{"compound": "ScPd6Pt", "space_group": "P4/mmm", "method": "r2SCAN meta-GGA", "absorptive part of the interband relative permittivity at 3 eV": 15, "absorptive part of the interband relative permittivity at 5 eV": 6.3}
{"compound": "Sr2Pd3AuSi4", "space_group": "P-4m2", "method": "r2SCAN meta-GGA", "absorptive part of the interband relative permittivity at 0.5 eV": 53, "absorptive part of the interband relative permittivity at 0.75 eV": 29, "absorptive part of the interband relative permittivity at 1 eV": 20, "absorptive part of the interband relative permittivity at 1.25 eV": 16, "absorptive part of the interband relative permittivity at 1.5 eV": 14, "absorptive part of the interband relative permittivity at 2 eV": 9.2}
{"compound": "ZrNi4B4", "space_group": "P4_2/nmc", "method": "r2SCAN meta-GGA", "absorptive part of the interband relative permittivity at 3 eV": 10, "absorptive part of the interband relative permittivity at 5 eV": 9.8}
{"compound": "Ca3Ir4Ga4", "space_group": "I-43m", "method": "r2SCAN meta-GGA", "absorptive part of the interband relative permittivity at 3 eV": 5.1, "absorptive part of the interband relative permittivity at 5 eV": 6.5}
{"compound": "Ti3GeC", "space_group": "Pnma", "method": "r2SCAN meta-GGA", "absorptive part of the interband relative permittivity at 0.5 eV": 46, "absorptive part of the interband relative permittivity at 0.75 eV": 34, "absorptive part of the interband relative permittivity at 1 eV": 24, "absorptive part of the interband relative permittivity at 1.25 eV": 20, "absorptive part of the interband relative permittivity at 1.5 eV": 17, "absorptive part of the interband relative permittivity at 2 eV": 18}
{"compound": "Mg2Ni3P", "space_group": "R-3m", "method": "r2SCAN meta-GGA", "absorptive part of the interband relative permittivity at 3 eV": 11, "absorptive part of the interband relative permittivity at 5 eV": 6.6}
{"compound": "ZrTiTe", "space_group": "Pnma", "method": "r2SCAN meta-GGA", "absorptive part of the interband relative permittivity at 0.5 eV": 79, "absorptive part of the interband relative permittivity at 0.75 eV": 54, "absorptive part of the interband relative permittivity at 1 eV": 39, "absorptive part of the interband relative permittivity at 1.25 eV": 32, "absorptive part of the interband relative permittivity at 1.5 eV": 26, "absorptive part of the interband relative permittivity at 2 eV": 21}
{"compound": "Zr4AlAs", "space_group": "P4/mcc", "method": "r2SCAN meta-GGA", "absorptive part of the interband relative permittivity at 3 eV": 12, "absorptive part of the interband relative permittivity at 5 eV": 9.2}
{"compound": "MgZrIn6", "space_group": "P4/mmm", "method": "r2SCAN meta-GGA", "absorptive part of the interband relative permittivity at 3 eV": 17, "absorptive part of the interband relative permittivity at 5 eV": 3.7}
{"compound": "Sc2MgNb", "space_group": "P4/mmm", "method": "r2SCAN meta-GGA", "absorptive part of the interband relative permittivity at 3 eV": 11, "absorptive part of the interband relative permittivity at 5 eV": 7.2}
{"compound": "HfCoSi", "space_group": "Cmcm", "method": "r2SCAN meta-GGA", "absorptive part of the interband relative permittivity at 3 eV": 12, "absorptive part of the interband relative permittivity at 5 eV": 8.2}
{"compound": "CaPt3O4", "space_group": "Pm-3n", "method": "r2SCAN meta-GGA", "absorptive part of the interband relative permittivity at 0.5 eV": 25, "absorptive part of the interband relative permittivity at 0.75 eV": 12, "absorptive part of the interband relative permittivity at 1 eV": 25, "absorptive part of the interband relative permittivity at 1.25 eV": 13, "absorptive part of the interband relative permittivity at 1.5 eV": 12, "absorptive part of the interband relative permittivity at 2 eV": 10}
{"compound": "La4InAl3", "space_group": "R-3m", "method": "r2SCAN meta-GGA", "absorptive part of the interband relative permittivity at 0.5 eV": 6.3, "absorptive part of the interband relative permittivity at 0.75 eV": 24, "absorptive part of the interband relative permittivity at 1 eV": 44, "absorptive part of the interband relative permittivity at 1.25 eV": 55, "absorptive part of the interband relative permittivity at 1.5 eV": 42, "absorptive part of the interband relative permittivity at 2 eV": 20}
{"compound": "PdAgSb4", "space_group": "P2_1/c", "method": "r2SCAN meta-GGA", "absorptive part of the interband relative permittivity at 0.5 eV": 54, "absorptive part of the interband relative permittivity at 0.75 eV": 40, "absorptive part of the interband relative permittivity at 1 eV": 51, "absorptive part of the interband relative permittivity at 1.25 eV": 44, "absorptive part of the interband relative permittivity at 1.5 eV": 40, "absorptive part of the interband relative permittivity at 2 eV": 28}
{"compound": "RuRh4Pt4", "space_group": "I4/mmm", "method": "r2SCAN meta-GGA", "absorptive part of the interband relative permittivity at 0.5 eV": 228, "absorptive part of the interband relative permittivity at 0.75 eV": 133, "absorptive part of the interband relative permittivity at 1 eV": 84, "absorptive part of the interband relative permittivity at 1.25 eV": 56, "absorptive part of the interband relative permittivity at 1.5 eV": 42, "absorptive part of the interband relative permittivity at 2 eV": 30}
{"compound": "Y5GeSe4", "space_group": "Immm", "method": "r2SCAN meta-GGA", "absorptive part of the interband relative permittivity at 0.5 eV": 25, "absorptive part of the interband relative permittivity at 0.75 eV": 6.4, "absorptive part of the interband relative permittivity at 1 eV": 3.2, "absorptive part of the interband relative permittivity at 1.25 eV": 2.7, "absorptive part of the interband relative permittivity at 1.5 eV": 2.4, "absorptive part of the interband relative permittivity at 2 eV": 4.4}